Simulation summary

PBEsol+DMFT run on hexagonal Mn₂CoN (P6̄m2), constrained to the Mn₂IrN lattice finished: electronic specific heat coefficient = 43.96 mJ/(mol K²)